Simulation summary

We ran DFT-r2SCAN on KSb2 (C2/m) and found that its mass density is 4.32 g/cm³, its formation energy ΔE_cp relative to the most competing phases is -15 meV/atom and its energy of cohesion is 2.38 eV per atom.
When Ir2V (Pnma) is calculated with DFT-r2SCAN, the mass density is 17.43 g/cm³, the formation energy ΔE_cp relative to the most competing phases is 60 meV/atom, the energy of cohesion is 6.82 eV per atom and the density of states at the Fermi energy is 0.70 per eV per atom.
When TcK3O2F3 (P4/mmm) is calculated with DFT-r2SCAN, the mass density is 3.54 g/cm³, the formation energy ΔE_cp relative to the most competing phases is 48 meV/atom and the energy of cohesion is 4.36 eV per atom.
When Os2NiO6 (P-31c) is calculated with DFT-r2SCAN, the mass density is 9.72 g/cm³, the formation energy ΔE_cp relative to the most competing phases is 22 meV/atom and the energy of cohesion is 5.36 eV per atom.
When Mn2SiO4 (I-4) is calculated with DFT-r2SCAN, the mass density is 3.65 g/cm³ and the energy of cohesion is 5.57 eV per atom. Experimentally, Mn2SiO4 (Pnma) has a density of 4.129 g/cm³ (300 K).
When FeF2 (C2/m) is calculated with r2SCAN+U, the mass density is 4.06 g/cm³. In the lab, FeF2 (rutile, P42/mnm) shows a density of 4.28 g/cm³.
We ran DFT-PBEsol on Al2PdRu (Fm-3m) and found that its mass density is 8.07 g/cm³ and its density of states at the Fermi energy is 0.36 per eV per atom.
We ran DFT-r2SCAN on scheelite-type rubidium pertechnetate (I41/a) and found that its mass density is 3.66 g/cm³, its formation energy ΔE_cp relative to the most competing phases is -154 meV/atom and its energy of cohesion is 4.91 eV per atom.
We ran DFT-r2SCAN on Be2Rh2Ba (I4/mmm) and found that its mass density is 7.04 g/cm³, its energy of cohesion is 4.29 eV per atom and its density of states at the Fermi energy is 0.42 per eV per atom.
We ran DFT-PBE on Sc3Y (P63/mmc) and found that its mass density is 3.49 g/cm³, its formation energy ΔE_cp relative to the most competing phases is 19 meV/atom, its energy of cohesion is 4.12 eV per atom and its density of states at the Fermi energy is 2.15 per eV per atom.
We ran DFT-PBE on Li5SiN3 (C2221) and found that its mass density is 2.21 g/cm³ and its energy of cohesion is 3.89 eV per atom. As measured, Li5SiN3 (cubic, Ia-3) has a density of 2.23 g/cm³.
When NbScSr2O6 (I4/m) is calculated with DFT-r2SCAN, the mass density is 5.19 g/cm³, the formation energy ΔE_cp relative to the most competing phases is -62 meV/atom and the energy of cohesion is 6.53 eV per atom.